Task: estimate the r²SCAN and r²SCAN+rVV10 result for MoO2Cl2·H2O in No. 31 (remark: signs depend on the cell's orientation).
Answer: electronic contribution to the Pockels coefficient r42 0.52 pm/V, electronic contribution to the Pockels coefficient r33 0.75 pm/V, electronic contribution to the Pockels coefficient r51 0.74 pm/V, electronic contribution to the Pockels coefficient r13 0.55 pm/V and electronic contribution to the Pockels coefficient r23 0.38 pm/V

Task: estimate the HSE06 hybrid DFT result for AgBiIn4Se8 (silver bismuth indium selenide) in No. 160.
Answer: computed minimum direct energy gap 0.65 eV, computed band gap with SOC 0.14 eV and computed direct band gap with SOC 0.57 eV

Q: What does r2SCAN meta-GGA give for Cu3Ga intermetallic in No. 221?
A: The formation energy per atom is -0.1 eV atom⁻¹.

Q: What does r²SCAN+rVV10 give for In2ThBr6 (indium thorium bromide) in No. 15?
A: The modulus of the thorium nuclear quadrupole coupling e²Qq/h is 1454 MHz and the maximum thorium nuclear quadrupole resonance (NQR) frequency is 398 MHz.

Task: estimate the r²SCAN+rVV10 result for Rh2Te2IBr in Cm (at 600 K).
Answer: cutoff frequency for 50% of the phonon heat transport 46 cm⁻¹ and cutoff frequency for 90% of the phonon heat transport 78 cm⁻¹

Q: What does r2SCAN meta-GGA give for CoFeN2 (cobalt iron nitride) in No. 160?
A: The real permittivity ε′ at 633 nm is 0.23 and the ε″(633 nm) is 22.

Q: What does optB88-vdW+SOC give for MnGa intermetallic in No. 221?
A: The net magnetization is 1.4 μB/atom.

Q: What does DFT (PBEsol) give for the (11-20) surface plane of Hg2Zn3Te5 (mercury zinc telluride) in No. 160 (6.6 Å slab)?
A: The surface IP is 5.1 eV.

Task: estimate the r²SCAN+rVV10 result for CdICl2 in P-1.
Answer: hull distance 61 meV atom⁻¹, atomisation energy per atom 2.36 eV atom⁻¹, theoretical density 4.17 g/cc and energy of formation including the spin-orbit interaction -1.010 eV atom⁻¹

Task: estimate the r2SCAN meta-GGA result for Zr2Tc intermetallic in No. 63.
Answer: Im ε_inter at ħω = 0.5 eV 57, Im ε_inter at ħω = 0.75 eV 44, Im ε_inter at ħω = 1 eV 31, Im ε_inter at ħω = 1.25 eV 27, Im ε_inter at ħω = 1.5 eV 23 and Im ε_inter at ħω = 2 eV 22

Task: estimate the r²SCAN+U result for Mg2Cr2VO14P3 in No. 1.
Answer: formation energy per atom -2.6 eV atom⁻¹

Q: What does r²SCAN+D3(BJ) give for MoNbS3Se in No. 156 (+1.5% uniaxial strain parallel to [11-20]) (remark: without LO-TO splitting)?
A: The highest Γ-point phonon frequency is 423 cm⁻¹.

Q: What does HSE06 hybrid DFT give for BaCaSe2O8 in No. 148?
A: The computed E_gap is 6.1 eV.

Task: estimate the r2SCAN meta-GGA result for Ta6Nb3Au intermetallic in No. 11.
Answer: cell volume per atom 18 A^3/atom

Task: estimate the r2SCAN meta-GGA result for Y2Co3Si (yttrium cobalt silicide) in No. 166.
Answer: DOS at the Fermi level 0.43 per eV per atom

Task: estimate the r²SCAN+rVV10 result for Ba3BiO6 (barium bismuth oxide) in No. 14.
Answer: shear modulus 27 GPa and Young's modulus of elasticity 74 GPa

Task: estimate the DFT (PBEsol) result for the (10-11) surface of BaAl2Ti2O8 in P-3 (12.3 Å film).
Answer: surface IP 6.6 eV

Q: What does r2SCAN meta-GGA give for Sc6RuPd5 in Cmmm?
A: The elastic constant C11 is 186 GPa, the elastic constant C12 is 87.8 GPa, the elastic constant C13 is 107 GPa, the elastic constant C22 is 185 GPa, the elastic constant C23 is 108 GPa and the elastic constant C33 is 163 GPa.

Q: What does r2SCAN meta-GGA give for Cu4Au2Al intermetallic in No. 139?
A: The modulus of the aluminum nuclear quadrupole coupling e²Qq/h is 2.13 MHz and the maximum aluminum nuclear quadrupole resonance (NQR) frequency is 0.639 MHz.

Q: What does r2SCAN meta-GGA give for ScCo2B2 (scandium cobalt boride) in No. 139?
A: The plasma energy is 5.15 eV, the root-mean-square Fermi velocity is 5.35 ×10⁵ m/s, the bulk resistivity × electron mean free path is 10.2 ×10⁻¹⁶ Ω m², the ħω_p,min is 4.54 eV, the largest intraband plasma frequency is 6.21 eV and the best-axis ρλ is 7.53 ×10⁻¹⁶ Ω m².

Q: What does r²SCAN+rVV10 give for YLaTeS in No. 160?
A: The lanthanum 5d occupation number per atom is 2.2, the lanthanum 4f occupation number per atom is 0.2, the band center ε_4f − E_F of occupied La states is -2.65 eV, the yttrium 4d occupation number per atom is 2.1, the tellurium 5s occupation number per atom is 1.6 and the band center ε_5s − E_F of occupied Te states is -12.15 eV.

Q: What does DFT (PBEsol) give for Fe2CoGe in F-43m?
A: The electron-phonon resistivity at 300 K is 13 μΩ-cm.

Q: What does r²SCAN+D3(BJ) give for Ag2Mg2AsP in No. 129 (2:2 superlattice)?
A: The cell volume per atom is 18 A^3/atom.

Task: estimate the r2SCAN meta-GGA result for ThV2O9Se in No. 57.
Answer: shortest V–O distance 1.65 angstrom, shortest Se–O distance 1.68 angstrom and shortest Th–O distance 2.35 angstrom

Task: estimate the HSE06 hybrid DFT result for Tb2O2Te (terbium oxide telluride) in No. 139.
Answer: intrinsic σ/τ at 900 K 0.00043 ×10¹⁸ per Ω m s

Task: estimate the r²SCAN with HSE06 band edges result for a Mg_{Sc} center in Sc11Nb3O24 (scandium niobium oxide) in No. 1 (1a (0.02, 0.8, 0.68)) (remark: further charges may be stable).
Answer: (0/-1) defect level above the top of the valence band 0.93 eV and (0/-1) defect level below the bottom of the conduction band 3.87 eV

Q: What does HSE06 hybrid DFT give for Mg3AgBi intermetallic in No. 11?
A: The computed E_gap is 0.0 eV.

Task: estimate the r2SCAN meta-GGA result for Cu2NiAl intermetallic in No. 51.
Answer: cell volume per atom 12 A^3/atom

Task: estimate the mTASK result for the (1 1 1) surface plane of Cu3Au-type SnPt3 (9.3 Å slab).
Answer: vacuum work function 4.9 eV

Q: What does r²SCAN+rVV10 give for Ba2MnPaS5 (barium manganese protactinium sulfide) in No. 36?
A: The hull distance is 22 meV atom⁻¹, the atomisation energy per atom is 5.37 eV atom⁻¹, the theoretical density is 5.02 g/cc and the energy of formation including the spin-orbit interaction is -2.014 eV atom⁻¹.

Task: estimate the r²SCAN+rVV10 result for Ho2Se3 (diholmium triselenide) in No. 70 (absolute temperature 300 K).
Answer: κ_lat (a axis) 2.9 W m-1 K-1, κ_L,b 2.8 W m-1 K-1 and lattice thermal conductivity along [001] 2.8 W m-1 K-1

Q: What does HSE06 hybrid DFT give for Ag3SbS4 in Pmn21?
A: The computed E_gap is 1.2 eV.